DFT results

Calculations on HfZr2TiO8 in I-4 with MACE-MPA-0 (machine-learned potential) yield a cell volume V of 273.3 Å³ and a number of formula units Z of 2.
Calculations on Ge2SSe in P4/nmm with PET-MAD-S 1.6 (machine-learned potential) yield a unit cell volume of 179.5 Å³, a number of formula units Z of 2 and a volume per atom of 22.44 Å³.
With r2SCAN+rVV10, we obtain for Ca3Al2As4 in Pnnm a unit cell volume of 427.0 Å³ and a number of atoms in the cell of 18.
With GGA-PBE, we obtain for Co3Ni2Si10 in C2/m a unit cell volume of 388.4 Å³ and a number of formula units Z of 2.
Calculations on Pd2V4O9F2 in C2/m with PBE+U yield a unit cell volume (Z = 2) of 410.0 Å³.
Calculations on Hf2NbVN4 in Cm with SevenNet-l3i5 (machine-learned potential) yield a volume of the conventional unit cell (16 atoms) of 173.4 Å³.
With GGA-PBEsol, we obtain for ZrIr7 in Fm-3m a cell volume V of 466.9 Å³ and a number of formula units Z of 4.
Calculations on Ti2TaRu in Ama2 with r²SCAN yield a unit cell volume (Z = 4) of 258.3 Å³.
Calculations on Zr2S3O in Pmc2_1 with GGA-PBEsol yield a unit-cell volume of 186.3 Å³ and a number of atoms in the cell of 12.
Calculations on NiPtCuSn in F-43m with r²SCAN yield a unit cell volume of 231.4 Å³ and a number of atoms in the cell of 16.
Calculations on AgSnN in P6_3mc with SevenNet-0 (machine-learned potential) yield a cell volume V (6 atoms) of 102.2 Å³.
With rVV10, we obtain for CH3N3O2Se in P-1 a unit cell volume (20 atoms) of 235.8 Å³.